crystal; symmetry; theory; remark; result
Hf₄GaC₂Se; P-6m2, #187; DFT-PBEsol; -; "cell volume 125.5 Å³; number of formula units Z 1"
NaSb(BO₃)₂; R-3c, #167; DFT-r2SCAN; -; cell volume (hexagonal axes, Z = 6) 652.2 Å³
BeCuS₂; P-4m2, #115; DFT-PBEsol; -; "volume of the conventional unit cell 61.66 Å³; number of atoms in the cell 4; volume per atom 15.42 Å³"
Mn₂SeTe; Cm, #8; PET-OMat-S (machine-learned potential); -; "volume of the conventional unit cell 231.7 Å³; number of formula units Z 2; volume per atom 28.96 Å³"
La₄Ti₃O₁₂; R-3, #148; r²SCAN0; -; "unit cell volume (hexagonal axes) 691.4 Å³; number of formula units Z 3"
ZrMnAs; Pnma, #62; DFT-r2SCAN; -; "unit cell volume 198.7 Å³; number of atoms in the cell 12; volume per atom 16.56 Å³"
BaMgSeTe; R3m, #160; DFT-PBE; -; "unit cell volume (hexagonal axes) 377.9 Å³; number of atoms in the cell 12"
SrRh₄P₃; P4/mmm, #123; MS-PBEl; -; unit-cell volume (8 atoms) 133.6 Å³
Li₃BiO₄; Fmmm, #69; DFT-r2SCAN; -; "volume of the unit cell 316.3 Å³; number of formula units Z 4"
LaAu₄Sb; F-43m, #216; DFT-PBEsol; -; conventional cell volume (24 atoms) 504.0 Å³
FeNiSi₂; P2₁, #4; PET-OMat-S (machine-learned potential); -; "volume of the unit cell 88.33 Å³; number of formula units Z 2"
Hf2Ti2CN3; R-3m; DFT-r2SCAN; -; "cell volume V (hexagonal axes, Z = 3) 259.0 Å³; volume per atom 10.79 Å³"
Zr₂CN; C2/c, #15; DFT-PBE; -; "cell volume V (Z = 8) 403.6 Å³; volume per atom 12.61 Å³"
LiN; Immm; DFT-r2SCAN; -; "unit cell volume 143.0 Å³; number of formula units Z 8"
LaAs₃O₉; C222₁, #20; SevenNet-l3i5 (machine-learned potential); -; "unit cell volume 844.8 Å³; number of formula units Z 4"
Heusler Co₂TiGe; -; DFT-r2SCAN; -; unit cell volume (16 atoms) 195.5 Å³
InGaO₃; R3c, #161; PET-OMat-S (machine-learned potential); -; conventional cell volume (hexagonal axes, 30 atoms) 345.6 Å³
Cs₃AuTe; P6₃/mmc, #194; DFT-PBEsol; -; volume of the conventional unit cell (10 atoms) 601.4 Å³
SnGeSb₄Te₈; R-3m, #166; rev-vdW-DF2; -; cell volume (hexagonal axes, 42 atoms) 1338 Å³
Be₂Ge; Fm-3m, #225; PET-OMAD-S (machine-learned potential); -; "unit cell volume 152.7 Å³; number of atoms in the cell 12"
Al2SeS; P-3m1; PBE+D3(BJ); -; cell volume V (8 atoms) 183.7 Å³
AuAgF₆; P312, #149; SevenNet-0 (machine-learned potential); -; "cell volume V 120.4 Å³; number of atoms in the cell 8"
MnFeNi₄; Pmmm, #47; DFT-PBEsol; doubtful: it relaxed to a cell whose proportions differ from the given one's by over 8%; cell volume V (Z = 1) 63.44 Å³
Eu₂SnTiO₆; P4/mmm, #123; DFT-PBEsol; -; "volume of the unit cell 125.4 Å³; number of formula units Z 1"